Calculated properties

Crystal & Space group & Theory & Result \\
\hline
C$_{17}$H$_{12}$N$_{2}$O & P$\bar{1}$ & r2SCAN+rVV10 & energy above the hull (EAH) 273 meV atom⁻¹; cohesive energy 5.32 eV/atom; theoretical density 1.38 g/cm³ \\
Cs6HBr5 & C2/m & r2SCAN+rVV10 & energy above the hull (EAH) 49 meV atom⁻¹; cohesive energy 2.92 eV/atom; theoretical density 3.70 g/cm³ \\
Cu3Mn(SeO3)4 & P-1 & r2SCAN+U & energy above the hull (EAH) 26 meV atom⁻¹; theoretical density 5.28 g/cm³ \\
Rb3PaU3Se8 & R-3m & r2SCAN+rVV10 & energy above the hull (EAH) 10 meV atom⁻¹; cohesive energy 4.89 eV/atom; theoretical density 6.02 g/cm³ \\